{"compound": "K2LaC6S2", "space_group": "P-3m1", "method": "r2SCAN", "calculated band gap [eV]": 0.00}
{"compound": "Mg30CdZnO32", "space_group": "No. 123", "method": "HSE06", "calculated band gap [eV]": 5.73}
{"compound": "hafnium(IV) sulfide", "space_group": "No. 166", "method": "HSE06", "calculated band gap [eV]": 1.81, "measured": "HfS2 (phase not stated): band gap = 1.96 eV (single crystal, 298 K, indirect, E perpendicular to c, optical transmission)"}
{"compound": "SrMn4(PO4)6", "space_group": "No. 148", "method": "r2SCAN+U", "calculated band gap [eV]": 2.05}
{"compound": "inverse perovskite Ca3SnO", "method": "HSE06", "calculated band gap [eV]": 0.37}
{"compound": "RbPaNpO6", "space_group": "No. 74", "method": "r2SCAN", "calculated band gap [eV]": 1.99}
{"compound": "Ag3VSSe3", "space_group": "No. 160", "method": "PBEsol+U", "calculated band gap [eV]": 0.92}
{"compound": "Na2CuP2O7", "space_group": "No. 14", "method": "r2SCAN+U", "calculated band gap [eV]": 2.46}
{"compound": "TiZrSnSe6", "space_group": "No. 146", "method": "BEEF-vdW", "remark": "doubtful: the gap is so narrow that the bands may be crossed or inverted", "calculated band gap [eV]": 0.03}
{"compound": "C10H12ClNO3S", "space_group": "No. 2", "method": "r2SCAN+rVV10", "calculated band gap [eV]": 4.00}
{"compound": "Ag2Ga2TeS3", "space_group": "No. 5", "method": "HSE06", "calculated band gap [eV]": 1.91}
{"compound": "MgAl2SnN4", "space_group": "No. 82", "method": "r2SCANh", "calculated band gap [eV]": 3.39}